Calculated properties

Compound; Symmetry; Method; Result
Mg₂PtSrZn; I4mm, #107; r2SCAN meta-GGA; "conventional cell volume (Z = 2) 228.5 Å³; volume per atom 22.85 Å³"
FeGa₂Si; P6₃/mmc, #194; vdW-DF3-opt1; conventional cell volume (8 atoms) 108.9 Å³
Cd₃GaInO₆; R3m, #160; DFT (PBEsol); conventional cell volume (hexagonal axes, Z = 3) 474.2 Å³
AlCu; P4/mmm, #123; DFT (PBEsol); "conventional cell volume 82.18 Å³; number of atoms in the cell 6"
Ba₃LuO₉SnTa; P3m1, #156; HSE06 hybrid DFT; "volume of the conventional unit cell (15 atoms) 217.7 Å³; volume per atom 14.51 Å³"
HfZr2S3Se3; P3m1; PET-MAD-S 1.6+D3(BJ) (machine-learned potential); conventional cell volume (Z = 1) 215.1 Å³
CdCo₂NNi; P4/mmm, #123; r2SCAN-L; cell volume V (5 atoms) 56.96 Å³
CdZnAs4; Cc; r2SCAN meta-GGA; "unit-cell volume 1215 Å³; number of atoms in the cell 48"
AsB₃In₃N₅; P3m1, #156; PET-OMAD-S (machine-learned potential); cell volume V (Z = 1) 143.5 Å³
Mg₇Zn; P6̄m2, #187; PET-MAD-S 1.6 (machine-learned potential); "unit cell volume (8 atoms) 170.3 Å³; volume per atom 21.28 Å³"
F₇RbSc₂; Cmmm, #65; r2SCAN meta-GGA; "unit cell volume (20 atoms) 286.0 Å³; volume per atom 14.30 Å³"
MoO₆Zn₃; P3, #143; r2SCAN meta-GGA; cell volume (Z = 7) 1220 Å³
CeNb3O9; Ima2; r2SCAN+U; "unit cell volume 729.6 Å³; number of formula units Z 4; volume per atom 14.03 Å³"
Mg₅Ni₃; C2/c, #15; r2SCAN meta-GGA; "unit-cell volume 512.3 Å³; number of formula units Z 4"
K4Fe3GaO8; Cc; PBE0; "conventional cell volume 981.1 Å³; number of atoms in the cell 64; volume per atom 15.33 Å³"
BiSc2AlTe5; P3m1; r2SCAN+rVV10; unit cell volume (18 atoms) 553.7 Å³
Mo3BN5; P1; r2SCAN meta-GGA; "volume of the conventional unit cell (Z = 8) 807.1 Å³; volume per atom 11.21 Å³"
tantalum monoarsenide (TaAs); I4₁md, #109; DFT-LDA; "conventional cell volume (8 atoms) 134.7 Å³; volume per atom 16.83 Å³"
xenotime-type scandium orthoarsenate; -; MACE-MPA-0 (machine-learned potential); unit cell volume (24 atoms) 290.8 Å³
InRhSn; F4̄3m, #216; r2SCAN meta-GGA; "unit cell volume 252.1 Å³; number of atoms in the cell 12"
IrSi₂Ti; P4/mmm, #123; DFT-LDA; volume of the unit cell (Z = 1) 53.26 Å³
CoH₆Mg₂; Fm3̄m, #225; DFT (PBE); "cell volume (36 atoms) 260.3 Å³; volume per atom 7.230 Å³"
LiH; Fm-3m; PET-OMAD-S (machine-learned potential); unit cell volume (8 atoms) 62.41 Å³
Pt6AuAs; Fm-3m; HSE06 hybrid DFT; unit cell volume (32 atoms) 497.8 Å³
mercury gallium telluride (HgGa₂Te₄); Pc, #7; r2SCAN meta-GGA; "unit cell volume 458.1 Å³; number of formula units Z 2"
NTe₂Zr₂; P3̄m1, #164; r2SCAN meta-GGA; "unit cell volume 111.2 Å³; number of formula units Z 1"
LaPt; P63/mmc; DFT (PBEsol); volume of the unit cell (Z = 2) 102.8 Å³
AlIn₂Sb₃; I4̄m2, #119; DFT (PBEsol); "volume of the unit cell 392.8 Å³; number of formula units Z 2"
B₈Ba₂₄O₂₄P₇Rh; P3̄m1, #164; r2SCAN meta-GGA; unit cell volume (64 atoms) 1427 Å³
CoFe₃Ni₄; P4/mmm, #123; EAM (force field); unit cell volume (Z = 1) 89.87 Å³
CaLa3In4; P4/mmm; r2SCAN meta-GGA; "volume of the conventional unit cell (8 atoms) 241.8 Å³; volume per atom 30.22 Å³"
Cu₂V; Cmcm, #63; DFT (PBEsol); unit cell volume (Z = 4) 144.5 Å³